Formula	Method	Work of separation [J/m²]	Shortest distance across [Å]	Interface dipole [eV]
cubic BaSnO<sub>3</sub>(110) covered by γ-Mg<sub>2</sub>GeO<sub>4</sub>(110)	r2SCAN+rVV10	3.35	1.78	0.877
post-perovskite CaPtO<sub>3</sub>(011) covered by half-Heusler HoNiSb(100)	r2SCAN+rVV10	2.66	1.95	-1.53